Crystal & Space group & Functional & Unit-cell volume (hexagonal axes, 45 atoms) [Å³] & Volume per atom [Å³] \\
\hline
Zr8C3N4 & R-3m, No. 166 & r²SCAN & 600.8 & 13.35 \\